| Compound | Symmetry | Case | Theory | Seebeck coefficient at 900 K (doping 1e+18 per cm³) [μV/K] | Seebeck coefficient at 900 K (doping 1e+19 per cm³) [μV/K] | Seebeck coefficient at 900 K (doping 1e+20 per cm³) [μV/K] |
|---|---|---|---|---|---|---|
| CuAgBa2S2F2 | P-4m2, No. 115 | electrons | HSE06 + SOC | -518 | -322 | -144 |